DFT results

Crystal; Symmetry; Method; max. long-lived d moment (PM state) [μB]; Largest instantaneous d-shell magnetic moment [μB]
tetragonal Fe₅CoRh₂; #131; PBEsol+DMFT; 2.472; 2.727